orthorhombic Ta3CN2 in Amm2, No. 38 | PET-OMat-S (machine-learned potential) | unit cell volume (Z = 2) 140.9 Å³
monoclinic Sr2SnH8 in C2/m, No. 12 | r²SCAN | unit cell volume (Z = 2) 322.6 Å³
triclinic LuBi17Sc6O36 in P1, No. 1 | r2SCANh | unit cell volume (60 atoms) 951.0 Å³ | volume per atom 15.85 Å³
Sc4RhInGa2 in R-3m | GGA-PBEsol | volume of the unit cell (hexagonal axes, Z = 3) 446.2 Å³
Hf2AlN MAX phase in P63/mmc | r²SCAN | cell volume V (Z = 2) 125.0 Å³
LiTiPtGa in P-43m | r²SCAN | volume of the unit cell (16 atoms) 232.0 Å³
MnVCrWO8 in Cmm2 | r²SCAN | unit cell volume (24 atoms) 249.2 Å³
VAu2N in Pm | r²SCAN | unit-cell volume 1046 Å³ | number of formula units Z 20